Simulation summary

optB88-vdW gives CsBi2 (Fd-3m) a cell volume V of 975.0 Å³ and a number of atoms in the cell of 24.
OFR2 predicts that cubic LaAu4Ag (F-43m) has a cell volume V (24 atoms) of 479.4 Å³.